Simulation summary

Task: estimate the hybrid DFT (HSE06) result for a random alloy of CdGe0.5Si0.5As2 in I-42d.
Answer: calculated bowing constant of the band gap 0.16 eV